First-principles data

| Formula | System | Functional | Remark | Result |
|---|---|---|---|---|
| arsenic replacing silicon at the interface between PtSi(110) and Si(111) | incorporated dose: 0.65x10^14 at/cm2 | r²SCAN | a nearly equal site gives another shift; an idealized interface; this method failed its lab check | impurity energy at the interface relative to the Si interior -0.46 eV; segregation energy from bulk PtSi -1.17 eV |
| Ge(001)/NiGe(001) heterointerface with N atoms occupying Ge sites | incorporated dose: 1.03x10^14 at/cm2 | HSE06 | another sort of site lies lower; the contact is strongly strained; the reference site may not be converged; an idealized interface; the same calculation in r2SCAN failed its lab check | impurity energy at the interface relative to the Ge interior -1.90 eV; segregation energy from bulk NiGe -2.73 eV; partition energy in NiGe relative to Ge 0.84 eV |
| indium replacing silicon at the interface between MoSi2(110) and Si(111) | incorporated dose: 0.49x10^14 at/cm2 | r²SCAN | the contact is strongly strained; an idealized interface; this method failed its lab check | impurity energy at the interface relative to the Si interior -1.24 eV; segregation energy from bulk MoSi2 -2.38 eV |
| N in place of As at the interface of Al0.25Ga0.75As on GaAs(001) | 0.78×10¹⁴ per cm² | r²SCAN | - | segregation energy from bulk GaAs -0.35 eV; segregation energy from bulk Al0.25Ga0.75As 0.00 eV; change in the band offsets of Al0.25Ga0.75As relative to GaAs 0.02 eV |
| Ge/Si(001) heterostructure with an interfacial Ge or Si atom replaced by C | incorporated dose: 1.69x10^14 at/cm2 | r²SCAN | - | impurity energy at the interface relative to the Si interior -0.03 eV; impurity energy at the interface relative to the Ge interior -0.41 eV; partition energy ΔE_part (in Ge relative to in Si) 0.38 eV; band alignment shift δ(E_Ge − E_Si) -0.02 eV |
| bismuth replacing silicon at the interface between WSi2(110) and Si(001) | incorporated dose: 1.12x10^14 at/cm2 | r²SCAN | the reference site may not be converged; an idealized interface; this method failed its lab check | impurity energy at the interface relative to the Si interior -0.93 eV; segregation energy from bulk WSi2 -3.76 eV; partition energy in WSi2 relative to Si 2.83 eV |
| Ge substituting for Si at the Si(001)/SiO2 interface (rough model) | incorporated dose: 1.69x10^14 at/cm2 | HSE06 | an idealized interface; this method failed its lab check | impurity energy at the interface relative to the Si interior -0.08 eV; ΔV_dopant (electron energy, SiO2 − Si) -0.01 eV |
| boron replacing silicon at the interface between TiSi(010) and Si(110) | incorporated dose: 1.59x10^14 at/cm2 | HSE06 | the contact is strongly strained; the reference site may not be converged; an idealized interface; the same calculation in r2SCAN failed its lab check | impurity energy at the interface relative to the Si interior -1.48 eV; segregation energy from bulk TiSi -0.57 eV; partition energy in TiSi relative to Si -0.92 eV |
| F as an interstitial at the interface of Er3Si5(0001) on Si(111) | 0.65×10¹⁴ per cm² | r²SCAN | an idealized interface; this method failed its lab check | impurity energy at the interface relative to the Si interior -3.61 eV; segregation energy from bulk Er3Si5 -1.03 eV; change in electron barrier height upon doping 0.00 eV |
| aluminum replacing silicon at the interface between NiSi(212) and Si(001) | incorporated dose: 0.56x10^14 at/cm2 | r²SCAN | a nearly equal site gives another shift; the contact is strongly strained; an idealized interface; this method failed its lab check | impurity energy at the interface relative to the Si interior -1.52 eV; segregation energy from bulk NiSi -0.27 eV |
| Al in place of Si at the interface of NiSi2(111) on Si(111), type A | 0.49×10¹⁴ per cm² | r²SCAN | an idealized interface; this method failed its lab check | impurity energy at the interface relative to the Si interior -1.55 eV; segregation energy from bulk NiSi2 0.40 eV; change in electron barrier height upon doping 0.02 eV |
| Y in place of Ti at the interface of Ti5Si3(10-11) on Si(001) | 0.56×10¹⁴ per cm² | r²SCAN | the contact is strongly strained; an idealized interface; this method failed its lab check | segregation energy from bulk Ti5Si3 -1.41 eV |